At the PBEsol level, TaNbV$_{3}$ (Cm) shows a unit-cell volume of 148.9 Å³, a number of formula units Z of 2 and a volume per atom of 14.89 Å³. At the EAM (force field) level, CsCl-type NiAl shows a unit cell volume of 26.68 Å³ and a number of atoms in the cell of 2. According to TPSS, Cs2LiInCl6 (Fm-3m) has a unit cell volume of 1140 Å³ and a number of atoms in the cell of 40. At the rVV10 level, Mo2VReS8 (Imm2, no. 44) shows a unit cell volume (24 atoms) of 436.1 Å³. According to r2SCAN, Pb$_{5}$Zr$_{3}$Ti$_{2}$O$_{15}$ (Cmm2) has a unit cell volume (50 atoms) of 697.5 Å³. At the r2SCAN level, Ni3B7O13Br (F-43c) shows a volume of the unit cell of 1722 Å³, a number of formula units Z of 8 and a volume per atom of 8.970 Å³. According to MACE-MPA-0 (machine-learned potential), CdZn$_{2}$SSe$_{2}$ (Imm2) has a unit cell volume (12 atoms) of 293.6 Å³ and a volume per atom of 24.46 Å³. According to PET-OMat-S (machine-learned potential), B2 RuAl (Pm$\bar{3}$m) has a unit cell volume of 27.14 Å³ and a number of atoms in the cell of 2. At the PET-OMAD-S (machine-learned potential) level, PdAg2ZnAl4 (Amm2) shows a volume of the unit cell of 249.6 Å³ and a number of formula units Z of 2. At the PET-OMAD-S (machine-learned potential) level, AgSi$_{2}$Bi$_{2}$As (Cc) shows a volume of the unit cell of 656.7 Å³ and a number of atoms in the cell of 24. According to optB86b-vdW, DyAsTe (Pnma) has a unit cell volume (Z = 4) of 297.6 Å³ and a volume per atom of 24.80 Å³. According to PET-OMAD-S (machine-learned potential), CaMg$_{3}$S$_{4}$ (Pm$\bar{3}$m) has a unit cell volume of 150.2 Å³, a number of atoms in the cell of 8 and a volume per atom of 18.78 Å³.